Simulation summary

* C13H11ClF2N2O3 [P-1]: r2SCAN+rVV10 shifted to the HSE06 gap refractive index n (λ → ∞) 1.75, clamped-ion dielectric permittivity ε(∞) 3.07, RI at 589 nm 1.82, birefringence Δn at long wavelengths 0.468, birefringence (λ = 589 nm) 0.577, Abbe number 14
* α-Al2O3 [R-3c], Si on Al's site next to interstitial H: HSE06 E_bind (p-type limit, EF = Ev, positive if bound) -0.37 eV, E_bind (EF = Ev + Eg/2, positive if bound) -0.37 eV, E_bind (neutral pair from neutral constituents, positive if bound) 3.28 eV